Calculated properties

| Formula | Symmetry | System | Method | Remark | Result |
|---|---|---|---|---|---|
| Ag2ZnSnTe3S | Cm | (001) surface | r²SCAN | on the second side of (001), next to Ag | DFT-r2SCAN reaction barrier for CH4 dissociation from the adsorbed molecular precursor 2.11 eV; DFT-r2SCAN reaction barrier for CH4 dissociation starting from the free molecule and clean surface 2.039 eV; energy of dissociatively adsorbed CH4 with adjacent fragments, using the r²SCAN functional 2.04 eV; transition-state (TS) energy for CH4 splitting at the r2SCAN level 2.04 eV |
| Ca6ZrO8 | Cmc21 | (130)-oriented surface | r²SCAN | on (130), C next to Zr, H to O and Zr | DFT-r2SCAN reaction barrier for CH4 dissociation from the adsorbed molecular precursor 0.79 eV; DFT-r2SCAN reaction barrier for CH4 dissociation starting from the free molecule and clean surface 0.60 eV; transition-state (TS) energy for CH4 splitting at the r2SCAN level 0.60 eV |
| NbCoB3 | Cmcm | (131)-oriented surface | r²SCAN | on (131), C next to Nb, H to B and Nb | DFT-r2SCAN reaction barrier for CH4 dissociation from the adsorbed molecular precursor 0.97 eV; DFT-r2SCAN reaction barrier for CH4 dissociation starting from the free molecule and clean surface 0.807 eV; transition-state (TS) energy for CH4 splitting at the r2SCAN level 0.81 eV |